Computed values

With r2SCAN meta-GGA, we obtain for Ni₂IrSn₄ [C2/m, no. 12] a formation energy per atom of -0.20 eV/atom.
Calculations on Ru₃AlSi₂ [P4/mmm, no. 123] with r2SCAN meta-GGA yield a product of resistivity and electron mean free path along the least favourable axis of 13.5 ×10⁻¹⁶ Ω m².
With r2SCAN+rVV10, we obtain for Ge4SeS3 [P-1] an average vibrational frequency of the germanium atoms of 134 cm⁻¹, an average vibrational frequency of the selenium atoms of 140 cm⁻¹ and an average vibrational frequency of the sulfur atoms of 227 cm⁻¹.
With r2SCAN meta-GGA, we obtain for L12 zirconium trialuminide an elastic stiffness C11 of 197 GPa, an elastic stiffness C12 of 67.9 GPa and an elastic stiffness C44 of 79.6 GPa.
With r2SCAN meta-GGA, we obtain for Ag₄AuZn₂ [Pbam, no. 55] an unscreened free-carrier plasma energy ħω_p of 6.97 eV, a smallest principal Drude plasma energy ħω_p of 6.27 eV, a plasmonic figure of merit −ε′/ε″ at 633 nm of 1.7, a percentage of solar radiation absorbed by an opaque slab of 20 %, a visible transmittance T_vis at a film thickness of 10 nm of 31 % and a spectral width of the indefinite-permittivity range of 0.00 eV.
With r2SCAN meta-GGA, we obtain for CaMgIn [P4/nmm] a ⟨q_Bader⟩(Ca) of 1.35 e, a ⟨q_Bader⟩(Mg) of 1.26 e and a ⟨q_Bader⟩(In) of -2.61 e.
Calculations on Li2YPuTe4 [P2/m] with r2SCAN+rVV10 yield a hole eff. mass (b direction) of 0.30 m_0, a hole mass 13° off the c-axis of 0.68 m_0 and a hole mass 13° off the bc-plane normal of 3.7 m_0.
With DFT (PBEsol), we obtain for Nb2Cr2C3 [C2/m] a shear modulus G of 164 GPa and a modulus of elasticity of 406 GPa.